Simulation summary

Within PBEsol+DMFT at 600 K with a fixed double counting, NbRuSi [Ima2] is found to have a magnetic ions' share of the states at the poorer edge of the gap by DMFT, taken as 0 if there is no gap or a wide band sets it of 0.00 %.
Within HSE06, Si on O's site in amorphous SiO2 (remark: this method failed its lab check; a learned potential made the glass; HSE06 spreads holes too much in silica) is found to have a standard deviation over sites of the transition level above valence band (+2/+1) of 0.54 eV, a standard deviation over sites of the transition level above valence band (+1/0) of 0.52 eV, a standard deviation over sites of the transition level above valence band (0/-1) of 0.65 eV, a standard deviation over sites of the transition level above valence band (-1/-2) of 0.41 eV, a standard deviation over sites of the transition level above valence band (+2/0) of 0.33 eV and a standard deviation over sites of the transition level above valence band (0/-2) of 0.38 eV.
Within r2SCAN+U, Ca2CrTaO6 [C2/m] is found to have a distance to the next valence band of its spin of 0.17 eV.
NiMoF6 [R-3] (+1.2% uniaxial strain along [0001]) was studied in r²SCAN, where its largest spin moment on one atom equals 1.733 μB, its energy relative to the unstrained cell equals 0.361 meV/atom and its uniaxial stress, positive in tension equals 0.808 GPa.
Within r²SCAN, Pd3PtCu [P21/m] is found to have a net moment of 0.27 μB per atom.
Zr2V3Ni [R-3m] was studied in r²SCAN, where its mean Bader basin volume (Zr) equals 15.4 Å³, its mean Bader basin volume (V) equals 15.4 Å³ and its mean Bader basin volume (Ni) equals 18.6 Å³.
FePd2Te2 [Ibam] was studied in r2SCAN with spin–orbit coupling, where its spin magnetisation equals 0.31 T.
Within r²SCAN, Pt [I4/mmm] is found to have an energy of formation of 0.00 eV per atom.
Hf2Te3Se [Cm] was studied in HSE06+D3(BJ) (remark: doubtful: it includes the strain energy of another functional's geometry), where its energy of formation equals -1.10 eV per atom.
La3Mg3Ga8 [Immm] was studied in r²SCAN, where its resistivity times mean free path along worst axis equals 35.8 ×10⁻¹⁶ Ω m².
Within r2SCAN+U, CaLa2FeO6 [P-1] is found to have an energy of formation of -2.96 eV per atom.
Rh6Sn5Bi [P-6] was studied in r²SCAN, where its bulk modulus equals 140 GPa.
Within OFR2, Ca2Sc2O5 [Pbam] (at 6 GPa) is found to have a computed smallest direct gap of 3.478 eV.
Within r²SCAN, CaYPt4In2 [P-6m2] is found to have a field gradient Vzz (In) of 15.6 ×10²¹ V/m², a field gradient's asymmetry (In) of 0.00, a quadrupole coupling size (In) of 292 MHz and a highest NQR line (In) of 48.6 MHz.
Within r2SCAN+rVV10, Dy(OH)2Cl [P21/m] is found to have an electrons per atom (filled shells, Cl 3p) of 5.5 and a band centre from the valence band top (filled shells, Cl 3p) of -1.47 eV.
Within PBEsol+DMFT, Ti3Co2Ir3 [P-62m] (-3.6% uniaxial strain along [0001]) is found to have a largest lasting moment of a d shell in the paramagnet of 0.137 μB, a largest instantaneous moment of a d shell of 1.582 μB and a mass enhancement of the quasiparticles of 1.143.